Compound, Space group, Functional, Result
NiCoGeSi, "P4mm, No. 99", SevenNet-0 (machine-learned potential), volume of the unit cell (4 atoms) 49.16 Å³; volume per atom 12.29 Å³
rock-salt yttrium bismuthide, "Fm-3m, No. 225", GGA-PBE, unit-cell volume (Z = 4) 257.3 Å³
Hg4Pd4La3, "Immm, No. 71", GGA-PBEsol, cell volume V 494.2 Å³; number of atoms in the cell 22
BiCdCsBr6, "P312, No. 149", r²SCAN, unit-cell volume 377.2 Å³; number of formula units Z 1
In2AsSb, "Pmc21, No. 26", MACE-MPA-0 (machine-learned potential), unit cell volume 262.4 Å³; number of formula units Z 2
HgLiN, "F-43m, No. 216", GGA-PBEsol, conventional cell volume (Z = 4) 159.7 Å³; volume per atom 13.31 Å³
LuLaPS, "R3m, No. 160", PET-OMAD-S (machine-learned potential), unit-cell volume (hexagonal axes) 271.9 Å³; number of atoms in the cell 12; volume per atom 22.66 Å³
CoMn2F6, Pnnm, r2SCAN+U, unit-cell volume (Z = 2) 228.6 Å³; volume per atom 12.70 Å³
Ta2CoSe6, "C2/m, No. 12", r2SCAN+rVV10, unit cell volume (18 atoms) 391.3 Å³; volume per atom 21.74 Å³
HfKBr3, "P63/mmc, No. 194", MACE-MPA-0 (machine-learned potential), cell volume V 321.3 Å³; number of formula units Z 2; volume per atom 32.13 Å³
AgCe2P2N, "C2/m, No. 12", r²SCAN, cell volume V (24 atoms) 480.2 Å³
CuAu3, "Pm-3m, No. 221", r2SCAN+D4, unit cell volume 63.98 Å³; number of formula units Z 1; volume per atom 15.99 Å³
Zn7Mo, "Fm-3m, No. 225", GGA-PBEsol, cell volume 452.7 Å³; number of formula units Z 4; volume per atom 14.15 Å³
Ta2Ni5Pd5, Pmmm, r²SCAN, conventional cell volume 161.7 Å³; number of atoms in the cell 12; volume per atom 13.48 Å³
Sr2AuAg, P4/mmm, MS2, cell volume V 113.7 Å³; number of atoms in the cell 4
InAlGa2Cu4Pd4Zr4, "I-42m, No. 121", SevenNet-l3i5 (machine-learned potential), unit cell volume 525.3 Å³; number of formula units Z 2